GeLiO3Rb (space group P21) by r2SCAN => M_tot per f.u. 0.00 μ_B
Br6CsNiV (space group C2) by r2SCAN+U+rVV10 => total spin moment 0.00 μB/formula unit
CrHfN3V (space group I4mm) by PBEsol (remark: doubtful; another spin order may be lower) => total magnetic moment per formula unit 1.33 μB
cubic silver(I) molybdate by r2SCAN+U => total magnetic moment 0.00 μB/formula unit
S2Se4VZr2 (space group P3m1) by r2SCAN+SOC (remark: another spin order may be lower) => total magnetic moment 1.06 μB/formula unit
SrCu2AsF8 (space group P-1) by TM (remark: another spin order may be lower) => total magnetic moment per formula unit 1.00 μB
Fe2NaO5 (space group Cmcm) by r2SCAN => total spin moment 0.00 μB/formula unit
orthorhombic beryllium silicon nitride (space group Pna21) by HSE06+D3 => magnetic moment 0.00 μB per formula unit
AsSr (space group P-6m2) by PBEsol => net magnetic moment 0.00 μB/formula unit
Mn8SiV7 (space group R3m) by r2SCAN => magnetic moment per formula unit 0.2 μB
Cs5H3Mo4O16 (space group R3) by r2SCAN => M_tot per f.u. 0.00 μ_B
Li2CrVO4 (space group I-4m2) by r2SCAN+U (remark: the magnetic order is undecided) => magnetic moment per formula unit 0.00 μB
ThCr2Si2-type GdIr2Si2 by r2SCAN => total magnetic moment 0.00 μB/formula unit
CaMo5O8 (space group P21/c) by r2SCAN => magnetic moment 0.00 μB per formula unit
Rh2Sc3Y2 (space group C2/m) by r2SCAN => total magnetic moment per formula unit 0.88 μB
C3Nb3Pd4 (space group P3) by r2SCAN => net moment 0.00 μB/formula unit
CrCuGa2Rh4 (space group P4/mmm) by r2SCAN => M_tot per f.u. 0.00 μ_B
Pt3Ta (space group P21/m) by r2SCAN => net moment 0.00 μB/formula unit
AlPd6Ta (space group P63/mmc) by r2SCAN => net moment per formula unit 0.00 μB
vanadium trichloride (space group R-3) by rev-vdW-DF2 => total magnetic moment 2.0 μB per formula unit
LiNiSn (space group P63/mmc) by PBEsol => net magnetic moment 0.00 μB/formula unit
Be2Sn2AsP3 (space group C2) by r2SCAN => magnetic moment per formula unit 0.00 μB
BaK2O16P4V2 (space group P-1) by r2SCAN+U (remark: the magnetic order is undecided) => net magnetic moment 2.0 μB per formula unit
PtV (space group P4/mmm) by r2SCAN => net moment per formula unit 0.00 μB
Al2Ba2GeSi (space group Pmm2) by rev-vdW-DF2 => total moment μ_tot 0.00 μB per formula unit
C16CuTa8Zr7 (space group P-1) by r2SCAN => total magnetic moment 0.00 μB/formula unit
Tl2CeSe3 (space group P21/m) by r2SCAN+rVV10 => total magnetic moment 0.00 μB per formula unit
CrGaNi2 (space group P4/mmm) by HSE06 (remark: another spin order may be lower) => net magnetic moment 4.69 μB per formula unit
Mg2O(CN2) (space group P-3m1) by r2SCAN+rVV10 => magnetic moment 0.00 μB per formula unit
YCrGeO5 (space group Pbam) by r2SCAN+U => net moment 0.00 μB/formula unit
B2 CoFe by RPBE => total magnetic moment per formula unit 4.64 μB
FeO4Pd (space group I41md) by r2SCAN+U => net moment per formula unit 4.06 μB